crystal	symmetry	method	remark	total magnetic moment [μB per formula unit]
TiTa3C	Pm	PBEsol	-	0.00
CaRuO4	I4_1/a	r2SCAN	-	0.00
trilithium heptaphosphide (Li3P7)	P2_12_12_1	r²SCANh	-	0.00
Co3Ni2Rh2	C2/m	r2SCAN	-	9.05
α′-CoFe	-	RPBE	-	4.57
BaNi4O8	R-3m	r²SCAN+U+rVV10	-	0.00
α-nickel diphosphate	P2_1/c	r²SCAN+U	-	1.00
Cu2CdSiTe2S2	Fmm2	r2SCAN	-	0.00
HgCd2O3	C2/m	r2SCAN	-	0.00
MnFe2Ni9	P-3m1	PBEsol	-	14.36
FeAl4(PO4)5	P-1	r²SCAN+rVV10	-	0.00
Na2MgNiF7	Imma	r2SCAN	-	0.00
La4Mg2CuCd	P4/mmm	r2SCAN	-	0.6
VPt2Se4Te2	C2/m	HSE06	another spin order may be lower	1.83
Cr3AlN2	P6_3/mmc	MS0	another spin order may be lower	7.08
BaAu2Sn2	P4/nmm	r2SCAN	-	0.00
Y3FeAl3Ge2	P-62m	r2SCAN	-	0.00
CaAs2O6	P-31m	r²SCAN+rVV10	-	0.00
Cu2AuPSe4	Pmn2_1	r2SCAN	-	0.00
Al2TaO5	P3	r2SCAN	-	0.00
TiPbSi	C2/c	r2SCAN	-	0.00
CoFCl	P2_1/m	r2SCAN	another spin order may be lower	3.0
Zr6Pb3C4	P-6m2	r2SCAN	-	0.00
K2Ag4Fe2O5	P2_1/c	r2SCAN	-	0.00
CeNO4	I41/amd	PBE	another spin order may be lower	1.00
Ba2Ca3O5	C2/m	r²SCAN+rVV10	-	0.00
LiFeO2	Pna21	r²SCAN+U	-	0.00
HoOI	P4/nmm	r2SCAN	4f moments left out	0.00
AgHg2PBr2	I-42d	r²SCAN+D4	-	0.00
MnCoF2Cl2	Cmmm	rSCAN	another spin order may be lower	2.00
MnCo2Sn	Fm-3m	HSE06	-	6.07
Ba2HgTeO6	Fm-3m	r²SCAN+rVV10	-	0.00